We ran HSE06 on Au₂InBi (Pmmn, No. 59) and found that its computed band gap in the presence of spin-orbit coupling is 0.00 eV.

We ran r2SCAN on Na3CuTi2S6 (C2/m) and found that its density-of-states mass of conduction electrons is 6.6 m_0, its conduction band effective density of states N_c at 300 K is 4.2e+20 per cm³, its energy separation to the next conduction band is 0.00 eV, its effective mass of holes is 1.1 m_0, its DOS effective mass m*_DOS (holes) is 1.8 m_0 and its N_v at 300 K is 6e+19 per cm³.

We ran r2SCAN on EuZn₂Ge₂ (P4/nmm, No. 129) and found that its per-atom electron population of the occupied Ge(4s) states is 1.5, its occupied Ge 4s band centre relative to E_F is -8.79 eV, its per-atom electron population of the occupied Ge(4p) states is 3.4 and its occupied Ge 4p band centre relative to E_F is -3.18 eV.

When BaSrAu₃ (Cmcm, No. 63) is calculated with r2SCAN, the L* (CIELAB colour) is 72, the CIE 1976 a* coordinate is 3, the yellowness (b*) is 6 and the C*_ab is 7.

We ran r2SCAN+rVV10 on P4/mmm CoPt(001) on I-42m Cu2CdSiTe4(001) (remark: this method failed a lab check: work of separation) and found that its interface separation energy is 1.84 J/m2.

When ScNiIn2 (I4/mmm) is calculated with r2SCAN, the imaginary part of the interband dielectric function at 0.5 eV is 72, the imaginary part of the interband dielectric function at 0.75 eV is 49, the imaginary part of the interband dielectric function at 1 eV is 30, the imaginary part of the interband dielectric function at 1.25 eV is 33, the imaginary part of the interband dielectric function at 1.5 eV is 31 and the imaginary part of the interband dielectric function at 2 eV is 21.

We ran r2SCAN+rVV10 on SnGe₂Te₃ (P3m1, No. 156) and found that its E_form is -0.11 eV per atom.

We ran r2SCAN on BeAl2GeO6 (Pnma) and found that its computed smallest valence-to-conduction band separation at the same k-point is 4.97 eV.

When RbHgGaF₆ (P312, No. 149) is calculated with PBEsol, the G_H is 10.35 GPa, the E_Hill is 27.85 GPa, the C11 is 63.84 GPa, the C12 is 44.72 GPa and the C13 is 17.95 GPa.

We ran r2SCAN on ZrFe₅ (P6/mmm, No. 191) and found that its slope of ln(magnetic moment) vs. ln(volume) is 0.77 and its bulk modulus B is 152 GPa.

We ran r2SCAN on BaY₂Ga₆ (P6/mmm, No. 191) and found that its per-atom electron population of the occupied Ga(4p) states is 2.5 and its occupied Ga 4p band centre relative to E_F is -2.57 eV.

We ran r2SCAN+rVV10 on TlCuBr₅ (C2/c, No. 15) and found that its E_form is -0.42 eV per atom.

We ran r2SCAN on a defect pair of Hf-site Ti and Hf-site Si in polar orthorhombic HfO₂ (Pca2₁, No. 29) (remark: Si_Hf–Ti_Hf(-4) may not be converged) and found that its complex binding energy (positive means attraction) for Si_Hf (q = -2) + Ti_Hf (q = -2) → (Si_Hf-Ti_Hf) (q = -4) is -0.32 eV.

When SnGeSi₂O₈ (Immm, No. 71) is calculated with WC, the volume per atom is 9.5 Å^3/atom.

We ran r2SCAN on CaZn₃O₄ (Cm, No. 8) and found that its vibrational free energy at 50 K is 57 meV/atom, its vibrational free energy at 100 K is 55 meV/atom, its vibrational free energy at 200 K is 44 meV/atom, its vibrational free energy at 298 K is 24 meV/atom, its vibrational free energy at 600 K is -73 meV/atom and its vibrational free energy at 1000 K is -258 meV/atom.

We ran HSE06 on Cl on O's site in LiNbO2 (R3m) (site 3a at 0 0 0.42) and found that its ε(0/+) − E_v is 1.71 eV, its E_c − ε(0/+) is 0.74 eV and its ε(-/0) − E_v is 2.13 eV.

When Na₂Cr₂TiS₆ (C2/m, No. 12) (T = 600 K) is calculated with r2SCAN, the lattice component of thermal conductivity (κ_l) is 1.7 W/mK, the isotope-pure lattice thermal conductivity (LTC) is 1.7 W/mK, the polycrystalline lattice thermal conductivity (100 nm grain size) is 1.5 W/mK, the lattice thermal diffusivity (D_lat) is 0.81 mm²/s, the heat capacity at constant volume (C_v) is 2.09 MJ/(m³ K) and the heat-capacity-weighted phonon–phonon linewidth in per cent of frequency is 5.3.

We ran r2SCAN on Mg8Zn2In (Immm) and found that its E_form is -0.05 eV per atom.

We ran r2SCAN+U on Ba₂Ni(BO₃)₂ (C2/m, No. 12) and found that its single-crystal elastic constant C46 is 15.5 GPa.

We ran r2SCAN on KSeO₄ (P-1, No. 2) and found that its volume per atom is 17.1 Å^3/atom.

We ran r2SCAN on MgCd2ZnO4 (Imma) (at 300 K) and found that its frequency below which phonons contribute 50% of κ_L is 57 cm-1 and its frequency below which phonons contribute 90% of κ_L is 164 cm-1.

When Sc4GaC2Bi (P-6m2) is calculated with r2SCAN, the bulk modulus is 97 GPa.

When the Si₃Ge(112) [P-4m2] [diamond structure (110)]/BaF₂(110) [Fm-3m] heterojunction is calculated with r2SCAN+rVV10 with HSE06 band edges, the VBO (Si₃Ge relative to BaF₂) is 5.73 eV and the CBO (Si₃Ge relative to BaF₂) is -2.28 eV.

When Ba₃P₄(110) [Fdd2]/GeO₂(110) [P4₂/mnm] is calculated with r2SCAN+rVV10, the interface separation energy is 1.07 J/m2, the minimum distance across the interface d_min is 2.58 Å and the interfacial dipole is -2.33 eV.

We ran r2SCAN on ThRh₂Ga (P6₃/mmc, No. 194) and found that its reflectance at a wavelength of 450 nm is 50 %, its reflectance at a wavelength of 550 nm is 54 %, its reflectance at a wavelength of 633 nm is 51 % and its reflectance at a wavelength of 650 nm is 51 %.

We ran HSE06+SOC on CB electrons in LaSnSbO₆ (P312, No. 149) and found that its Seebeck coefficient S at T = 600 K and doping concentration 1e+18 cm⁻³ is -477 μV K⁻¹, its Seebeck coefficient S at T = 600 K and doping concentration 1e+19 cm⁻³ is -282 μV K⁻¹ and its Seebeck coefficient S at T = 600 K and doping concentration 1e+20 cm⁻³ is -113 μV K⁻¹.

We ran r2SCAN+rVV10 with HSE06 band edges on Pa-3 MgTe2(100) on Fm-3m RbBr(100) and found that its VBO (MgTe₂ relative to RbBr) is 1.46 eV and its CBO (MgTe₂ relative to RbBr) is -2.16 eV.

We ran r2SCAN on In₁₄GaSn (P4/mmm, No. 123) and found that its E_form is 0.03 eV per atom.

We ran r2SCAN on Hf₄CuInC₂ (P-6m2, No. 187) and found that its volume-normalized absorption cross section of a small nanosphere in water (400–700 nm) is 17 μm²/μm³ and its volume-normalized absorption cross section of a small nanosphere in water (700–1350 nm) is 6.1 μm²/μm³.

When HfSiO4 (amorphous) is measured, the band gap is 6.0 eV. We ran HSE06 on scheelite-type HfSiO₄ (I4₁/a, No. 88) and found that its computed band-gap energy is 6.75 eV.

When Hg5Sn3Se8 (R-3m) is calculated with r2SCAN+rVV10, the computed band-gap energy is 0.00 eV.

When Nb₂Pd₈In (C2/m, No. 12) is calculated with r2SCAN, the electric field gradient (EFG) V_zz at niobium nuclei is 1.94 ×10²¹ V/m², the η_Q(Nb) is 0.34, the magnitude of the Nb quadrupole coupling constant is 15.0 MHz, the highest-frequency Nb NQR line is 2.48 MHz, the electric field gradient (EFG) V_zz at indium nuclei is -5.81 ×10²¹ V/m² and the η_Q(In) is 0.06.